## Pmn2$_1$ Cu$_2$CdSiS$_4$(110)/R$\bar{3}$m RbYS$_2$(10$\bar{1}$1) interface
r2SCAN+rVV10 results
work of interfacial separation: 0.547 J m-2
d$_{min}$ (film–substrate): 2.26 Å
interfacial dipole energy: 1.44 eV

## R$\bar{3}$c LaAlO$_3$(0001)/P6$_3$/mmc MoS$_2$(0001) interface
r2SCAN+rVV10 results
work of interfacial separation: 0.367 J m-2
d$_{min}$ (film–substrate): 2.94 Å
interfacial dipole energy: -0.110 eV

## P$\bar{4}$m2 InGaSb$_2$(100) [zincblende (110)]/I$\bar{4}$2d CuGaS$_2$(110) interface
r2SCAN+rVV10 results
work of interfacial separation: 0.57 J m-2
d$_{min}$ (film–substrate): 2.57 Å
interfacial dipole energy: -0.67 eV

## Cu(111) on OsB2(110) (ruthenium diboride structure)
r2SCAN+rVV10 results
work of separation (WoS): 3.51 J m-2
work of adhesion (capped at twice the metal surface energy): 3.51 J m-2
Young contact angle θ$_Y$: 27 degrees
interfacial spacing d: 1.71 Å

## P6$_3$/mmc ScAl$_3$C$_3$(0001)/Fm$\bar{3}$m K$_2$SnCl$_6$(111) interface
r2SCAN+rVV10 results
work of interfacial separation: 1.45 J m-2
d$_{min}$ (film–substrate): 2.53 Å

## Fm$\bar{3}$m BaO(100)/Fm$\bar{3}$m GeTe(100) interface
r2SCAN+rVV10 results
work of interfacial separation: 0.77 J m-2
d$_{min}$ (film–substrate): 1.79 Å
interfacial dipole energy: -2.51 eV

## Pmmn Ag$_3$Sn(100)/Pmc2$_1$ AlGaN$_2$(010) [wurtzite (10-10)] interface
r2SCAN+rVV10 results
remark: this method failed a lab check: work of separation
work of interfacial separation: 1.58 J m-2

## Fd$\bar{3}$m ZnCr$_2$O$_4$(100)/Fm$\bar{3}$m MgO(100) interface
r2SCAN+rVV10 results
work of interfacial separation: 1.27 J m-2
d$_{min}$ (film–substrate): 1.97 Å
interfacial dipole energy: 1.35 eV